Computed values

PtCu3Al4 (P4/mmm) | optB86b-vdW | volume of the unit cell 109.4 Å³ | number of atoms in the cell 8 | volume per atom 13.67 Å³
BaSrO2 (R-3m) | MACE-MPA-0 (machine-learned potential) | unit cell volume (hexagonal axes) 345.8 Å³ | number of atoms in the cell 12
ordered CdTe0.5Se0.5 (R3m, No. 160) | r²SCAN+rVV10 | unit cell volume (hexagonal axes, 12 atoms) 377.0 Å³
Zr2BeN (Cmcm) | r²SCAN+rVV10 | cell volume 222.7 Å³ | number of formula units Z 4
Cu5Ti (Cmmm, No. 65) | DFT-PBEsol | unit cell volume (12 atoms) 146.1 Å³
OZn (P42/mmc, No. 131) | DFT (LDA) | cell volume V 45.83 Å³ | number of formula units Z 2
Br3CsIn (Imm2, No. 44) | DFT-PBEsol | unit-cell volume (20 atoms) 865.0 Å³
Co3NiS6 (R-3, No. 148) | DFT (r2SCAN) | conventional cell volume (hexagonal axes, 30 atoms) 442.1 Å³
AgF6Pu (R-3, No. 148) | DFT (r2SCAN) | cell volume V (hexagonal axes, Z = 3) 442.3 Å³
MoPt3 (R-3m, No. 166) | DFT (r2SCAN) | unit cell volume (hexagonal axes) 183.4 Å³ | number of formula units Z 3
trirutile MgO6Sb2 | hybrid DFT (HSE06) | unit cell volume 200.9 Å³ | number of formula units Z 2
MoReTe4 (P-6m2, No. 187) | rev-vdW-DF2 | volume of the conventional unit cell (6 atoms) 153.3 Å³
Ge3HfS2Se6 (Pm, No. 6) | BEEF-vdW | unit cell volume 312.0 Å³ | number of atoms in the cell 12 | volume per atom 26.00 Å³
FeSe2 (Pa-3) | DFT (r2SCAN) | volume of the unit cell (Z = 4) 192.1 Å³
GaInSTe3Zn (P1, No. 1) | r²SCAN+rVV10 | unit cell volume 206.8 Å³ | number of formula units Z 1 | volume per atom 29.55 Å³
Mn5Pd (P-3m1, No. 164) | DFT (r2SCAN) (remark: doubtful) | volume of the conventional unit cell 67.54 Å³ | number of formula units Z 1
CeMnNaO6W (R3m, No. 160) | r²SCAN+U | volume of the unit cell (hexagonal axes) 387.6 Å³ | number of atoms in the cell 30
B3Lu3N (P-3m1, No. 164) | DFT (r2SCAN) | volume of the unit cell (Z = 2) 181.7 Å³
ordered Ga0.6In0.4P0.2As0.8 (R3m, No. 160) | PET-OMat-S (machine-learned potential) | unit cell volume (hexagonal axes, 30 atoms) 766.4 Å³ | volume per atom 25.55 Å³
Ag2S3SeSnSr (P1, No. 1) | SevenNet-0 (machine-learned potential) | unit cell volume 203.4 Å³ | number of formula units Z 1
tetragonal Cl6K2Sn (P4/mnc, No. 128) | DFT-PBE | unit cell volume (Z = 2) 537.5 Å³ | volume per atom 29.86 Å³
ZrNb2N (P4/nmm) | PET-MAD-S 1.6 (machine-learned potential) | unit-cell volume 122.3 Å³ | number of formula units Z 2 | volume per atom 15.28 Å³
Y5Zn2 (C2/c, No. 15) | DFT (r2SCAN) | cell volume V 783.4 Å³ | number of atoms in the cell 28 | volume per atom 27.98 Å³
CaPtN (P42/mmc) | DFT (r2SCAN) | cell volume 101.0 Å³ | number of formula units Z 2